Computed values

Compound  Symmetry  Method  Electron density-of-states effective mass [m_0]  Nc at 300 K [per cm³]  Energy separation between the two lowest conduction bands [eV]  Effective mass of a hole (m*h) [m_0]  Valence-band density-of-states effective mass [m_0]  NV (300 K) [per cm³]
ordered Cs1.5K0.5TeO4  P-3m1, trigonal  r²SCAN  0.61  1.2e+19  0.77  13  15  1.5e+21